DFT results

We ran r2SCAN+D3(BJ)-ATM on ordered Cs0.5Rb0.5AuO2 (Amm2) and found that its reciprocal of the direction-averaged inverse hole effective mass is 2.195 m_0, its highest zone-center phonon frequency of the computed cell is 607.0 cm-1 and its mixing enthalpy with respect to Cmcm RbAuO2 and Cmcm CsAuO2 is 7.793 meV per atom.
We ran AM05 on Ge5N8Zr (R-3m) and found that its reciprocal of the direction-averaged inverse hole effective mass is 0.424 m_0.
When HKP (P1) (under uniaxial strain of +3% in the [100] direction, other dimensions fixed) is calculated with HSE06 (remark: doubtful), the reciprocal of the direction-averaged inverse hole effective mass is 2.103 m_0.
We ran r2SCAN on Bi2NaO6Y (R3) and found that its reciprocal of the direction-averaged inverse hole effective mass is 1.421 m_0.
We ran r2SCAN on C6H10O6 (C2) (external pressure of 4 GPa) and found that its reciprocal of the direction-averaged inverse hole effective mass is 2.121 m_0.
When α-cristobalite SiO2 (P41212) (+3% shear strain between [001] and [110]) is calculated with PBEsol+D3, the reciprocal of the direction-averaged inverse hole effective mass is 1.652 m_0.
We ran r2SCAN on ordered Cd0.8Hg0.2S0.2Te0.8 (Cm) and found that its reciprocal of the direction-averaged inverse hole effective mass is 0.169 m_0.
We ran optB86b-vdW on Ca3SrNb2O9 (P-3m1) (remark: doubtful) and found that its reciprocal of the direction-averaged inverse hole effective mass is 1.900 m_0.
When Zr3S5Te (P31m) is calculated with rVV10, the reciprocal of the direction-averaged inverse hole effective mass is 0.576 m_0, the shear modulus (VRH average) is 20.76 GPa, the VRH-averaged elastic modulus E is 51.37 GPa, the C11 is 112.5 GPa, the C12 is 23.47 GPa and the C13 is 9.33 GPa.
We ran r2SCAN on ordered MgSi0.5Ge0.5Se3 (R3) and found that its reciprocal of the direction-averaged inverse hole effective mass is 0.523 m_0, its highest zone-center phonon frequency of the computed cell is 336.3 cm-1 and its mixing enthalpy with respect to R-3 MgGeSe3 and R-3 MgSiSe3 is 0.866 meV per atom.
We ran PBEsol on Cs2KNb2O8Y (P3m1) (remark: doubtful) and found that its reciprocal of the direction-averaged inverse hole effective mass is 3.328 m_0.
We ran r2SCAN-L on AgH5Rb4 (R-3m) and found that its reciprocal of the direction-averaged inverse hole effective mass is 1.256 m_0.
We ran HSE06 on hexagonal LiO (P63/mmc) (+1.5% uniaxial strain along [1-100]) (remark: doubtful) and found that its reciprocal of the direction-averaged inverse hole effective mass is 2.393 m_0.
We ran r2SCAN on ordered MgSn0.5Ge0.5As0.5P1.5 (P1) and found that its reciprocal of the direction-averaged inverse hole effective mass is 0.306 m_0, its highest zone-center phonon frequency of the computed cell is 373.9 cm-1 and its mixing enthalpy with respect to I-4 Mg2SnGeP4 and I-4 Mg2SnGeAs4 is 2.111 meV per atom.
When Pb2ZrO2Se2 (I4/mmm) (+3% uniaxial strain along [110], other dimensions held) is calculated with r2SCAN, the reciprocal of the direction-averaged inverse hole effective mass is 0.295 m_0, the strain energy per atom is 12.52 meV per atom and the uniaxial tensile stress (negative in compression) is 6.274 GPa.
We ran optB88-vdW on Cd4SbAsBr2 (I-4) and found that its reciprocal of the direction-averaged inverse hole effective mass is 0.869 m_0.